Simulation summary

According to r2SCAN+U, CoAsO4 (space group I41md) has a magnetic moment of 0.00 μB per formula unit.

At the r2SCAN+rVV10 level, Li2ThP2 (space group P-3m1) shows a total spin moment per formula unit of 0.00 μB.

At the SCAN+rVV10 level, Ba2FePbS6 (space group P4/mmm) (remark: another spin order may be lower) shows a total magnetic moment of 4.04 μB/formula unit.

According to r2SCAN+U, Pu3O5N (space group C2/c) has a net magnetisation per formula unit of 11.00 μB.

According to r2SCAN+rVV10, Sc6IrCo5 (space group Cmmm) (remark: other calculations of this phase find no net moment) has a total spin moment of 1.35 μB/formula unit.

According to DFT (r2SCAN), Rb2Li2HfSe4 (space group P42/mcm) has a magnetic moment of 0.00 μB/formula unit.

At the DFT (r2SCAN) level, VMnOsSi (space group F-43m) shows a total magnetic moment of 0.00 μB per formula unit.

At the DFT (r2SCAN) level, Cu4Ti3O8 (space group P2/c) shows a total spin moment per formula unit of 0.00 μB.